Calculated properties

Formula	Symmetry	System	Theory	Remark	Result
PbMg2O4	Pmma	-	r²SCAN	-	bulk modulus B0 134 GPa
Sc4La2Si3O2	I4/mmm	-	r²SCAN	-	number of electrons in occupied 5d states per La atom 2.1; La 5d-band center vs. EF (occupied states) -2.06 eV; number of electrons in occupied 4f states per La atom 0.1; La 4f-band center vs. EF (occupied states) -1.66 eV; number of electrons in occupied 3d states per Sc atom 1.7; Sc 3d-band center vs. EF (occupied states) -2.92 eV
AlB2PAs2	Imm2	uniaxial strain ∥ [010]: +1.2%	r²SCAN	-	lowest zone-center optical phonon frequency (negative if imaginary) 158.7 1/cm; κl,avg (300 K) 102.0 W/mK; average lattice thermal conductivity of the isotopically pure crystal at 300 K 103.1 W/mK
C9H14N4O	P-1	-	r²SCAN+rVV10	-	electron effective mass in a direction tilted 6 degrees from the a axis 4.1 mₑ; electron effective mass me* (11° off the b-axis) 13 mₑ
orthorhombic perovskite ZnNaF3	-	-	r²SCAN	-	E_above_hull 0.0 meV per atom; cohesive energy 3.81 eV per atom; density 4.18 g/cc
AgZn2InTe4	I-42m	In vacancy	HSE	further charges may be stable	(+1/0) thermodynamic transition level above the valence band edge 0.31 eV; (+1/0) thermodynamic transition level below the conduction band edge 1.22 eV; (0/−1) thermodynamic transition level above the valence band edge 0.61 eV; (0/−1) thermodynamic transition level below the conduction band edge 0.92 eV; (−1/−2) thermodynamic transition level above the valence band edge 0.79 eV; (−1/−2) thermodynamic transition level below the conduction band edge 0.74 eV
Al2NbTi3N2	P3m1	-	r²SCAN	-	enthalpy of formation -1.18 eV per atom
TiZr2S6	C2/m	at a temperature of 300 K	r²SCAN+rVV10	-	intragrain lattice thermal conductivity along a for a grain size of 100 nm 1.5 W/mK; intragranular κ_lat along the b axis (grain size 100 nm) 4.0 W/mK; κL along c in a single 100 nm grain 2.1 W/mK